Computed values

Calculations on CoNi5Al (#107) with PET-OMat-S (machine-learned potential) yield a lowest optical phonon at the zone centre (negative if imaginary) of 101.9 cm⁻¹. Calculations on ZrTaNb2N4 (#156) with MACE-MPA-0 (machine-learned potential) yield a lowest optical phonon at the zone centre (negative if imaginary) of 102.0 cm⁻¹.